## BaZn2O3 (Immm), Fe on Zn's site, in the growth that favours it most
r2SCAN with HSE06 band edges results
energy of defect formation with the Fermi level at the gap centre: -0.29 eV

## Ga2InCoO6 (C2/c)
r2SCAN+U results
net magnetic moment μ: 0.00 μB per atom

## LaY4S5 (Immm)
r2SCAN results
C_abs/V of a small sphere in water (400–700 nm): 63 μm²/μm³
C_abs/V of a small sphere in water (700–1350 nm): 3.1 μm²/μm³

## PbGe (C2/m), at a pressure of 2 GPa
r2SCAN results
cell volume per atom: 30.4 A^3/atom